First-principles data

## Ge2Si (#44)
GGA-PBE results
volume of the conventional unit cell (Z = 4): 272.1 Å³

## Pd3NiGe4 (Pm)
PET-OMat-S (machine-learned potential) results
unit cell volume: 127.3 Å³
number of atoms in the cell: 8

## BaYAs (#139)
SevenNet-l3i5 (machine-learned potential) results
unit cell volume: 351.1 Å³
number of atoms in the cell: 12

## quartz (silicon(IV) oxide) (#152)
BKS (force field) results
volume of the unit cell: 114.5 Å³
number of formula units Z: 3

## WMoO6 (#103)
PET-MAD-S 1.6 (machine-learned potential) results
conventional cell volume: 218.6 Å³
number of atoms in the cell: 16

## wurtzite SiGe
r²SCAN results
volume of the conventional unit cell: 85.16 Å³
number of formula units Z: 2

## Ca3Mg (#221)
vdW-DF3-opt1 results
unit cell volume (4 atoms): 138.6 Å³

## GaInS3 (#36)
MACE-MPA-0+D3(BJ) (machine-learned potential) results
unit cell volume (Z = 4): 439.4 Å³

## Ce2SnO6 (#164)
GGA-PBEsol results
conventional cell volume (Z = 1): 112.3 Å³

## Ti3Re23Si3 (#160)
r²SCAN results
volume of the unit cell (hexagonal axes): 1295 Å³
number of atoms in the cell: 87
volume per atom: 14.88 Å³

## InSbTe2 (#160)
PET-OMat-S (machine-learned potential) results
cell volume (hexagonal axes, 12 atoms): 405.6 Å³

## K3BiAs6Se12 (#147)
r²SCAN results
cell volume: 660.6 Å³
number of atoms in the cell: 22

## Ga3AlN2As2 (#35)
r²SCAN results
unit cell volume: 259.9 Å³
number of formula units Z: 2

## chromic fluoride (#167)
r²SCAN+U results
unit cell volume (hexagonal axes): 278.4 Å³
number of atoms in the cell: 24

## bismuth chromite (#161)
r²SCAN results
volume of the unit cell (hexagonal axes): 357.1 Å³
number of formula units Z: 6

## CuNCO (P21/m)
rev-vdW-DF2 results
volume of the unit cell: 109.9 Å³
number of formula units Z: 2

## Cu2NiAl3 (#123)
LDA results
volume of the unit cell (6 atoms): 72.46 Å³

## 211 MAX phase Hf2AlC
r²SCAN results
volume of the conventional unit cell: 132.4 Å³
number of atoms in the cell: 8

## W2NbC3 (#164)
SevenNet-0 (machine-learned potential) results
remark: doubtful: it relaxed to a cell whose proportions differ from the given one's by over 8%
unit cell volume (6 atoms): 65.24 Å³

## KZnSb (#129)
GGA-PBEsol results
unit cell volume (Z = 2): 168.5 Å³

## 1T-zirconium(IV) selenide (#164)
rVV10 results
unit cell volume (Z = 1): 78.45 Å³

## Sc5MgSb6 (#12)
r²SCAN+rVV10 results
cell volume (Z = 2): 608.9 Å³
volume per atom: 25.37 Å³

## IrGe (#166)
GGA-PBEsol results
cell volume (hexagonal axes, Z = 6): 198.3 Å³

## CdZn2Se3 (P3m1)
HSE results
volume of the conventional unit cell: 150.2 Å³
number of formula units Z: 1